Calculated properties

Pd$_{2}$CoNiSn$_{2}$Si$_{2}$ (Pm) by MACE-MPA-0 (machine-learned potential) -> unit cell volume 128.4 Å³, number of atoms in the cell 8
CeRh$_{3}$ (Pm$\bar{3}$m) by r²SCAN -> unit cell volume 65.52 Å³, number of formula units Z 1
alpha-KBH$_{4}$ (F$\bar{4}$3m) by MACE-MPA-0 (machine-learned potential) -> unit cell volume (Z = 4) 304.3 Å³
Nb$_{3}$Se$_{5}$Cl$_{7}$ (P2$_{1}$/m) by vdW-DF2 -> unit cell volume (Z = 2) 830.4 Å³
MgSnO$_{2}$ (Ama2) by HSE -> unit cell volume (Z = 8) 556.1 Å³
YAlScGaN$_{4}$ (Cm) by MACE-MPA-0 (machine-learned potential) -> unit cell volume (Z = 2) 194.2 Å³
ZrSbH (P4/nmm) by r²SCAN -> unit cell volume (6 atoms) 95.40 Å³
Ag2AsGaO4 (P-3m1) by r²SCAN -> unit cell volume (8 atoms) 104.2 Å³